Computed values

r2SCAN+rVV10 gives HgCuRb$_{2}$Cl$_{5}$ (space group Cmc2$_{1}$) a calculated electronic band gap of 0.69 eV.

hybrid DFT (HSE06) gives As$_{\mathrm{N}}$ (next to 3 Ca and 3 Zr) in TaZr$_{3}$Ca$_{4}$N$_{8}$ (space group R$\bar{3}$m) (1/16 substitution) an electronic DOS in a window of about ±0.4 eV centered on the Fermi energy of 0.123 states/eV per atom.

HSE06+D3 gives SnGeSSe$_{3}$ (space group P2$_{1}$/m) (+4.5% biaxial strain parallel to (100)) a calculated electronic band gap of 0.87 eV.

r2SCAN+rVV10 predicts that Nd$_{2}$TeS$_{2}$ (space group P$\bar{3}$m1) has a shear modulus μ of 25.1 GPa, a modulus of elasticity of 66.5 GPa, a Poisson's ratio (μ) of 0.33, a ρ of 5.55 g/cm^3, a B of 63.2 GPa and an elastic anisotropy (universal index) of 0.86.